Calculated properties

Compound, Space group, Theory, Extinction coefficient k of the film at 193 nm, Index of refraction of the film at 193 nm
TlCrO3, Pnma, "r2SCAN+U with the gap of HSE06, with independent particles", 1.23, 2.27